Calculated properties

DFT-PBEsol predicts that Ge5Si3 in R3m has a min. optical phonon freq. at Γ (imag. as negative) of 56.90 cm⁻¹.
DFT-r2SCAN predicts that HfTiAl2 in P4/mmm, tetragonal (strained +3% in shear between [001] and [110]) has a min. optical phonon freq. at Γ (imag. as negative) of 212.9 cm⁻¹.
DFT-PBEsol predicts that ScAl5N6 in P-4m2, tetragonal has a min. optical phonon freq. at Γ (imag. as negative) of 122.8 cm⁻¹, a mean clamped-ion dielectric constant of 5.116, a mean κ_lat (T = 300 K) of 101.2 W/m·K, a κL (⊥ c, 300 K) of 129.6 W/m·K, a lattice contribution to the c-axis thermal conductivity at 300 K of 44.25 W/m·K and a mean phonon thermal conductivity κph at 300 K, excluding phonon-isotope scattering of 101.2 W/m·K.
DFT-HSE06 predicts that VCo3S4 in P-43m (on the lattice of VCo3Se4) has a min. optical phonon freq. at Γ (imag. as negative) of -89.23 cm⁻¹.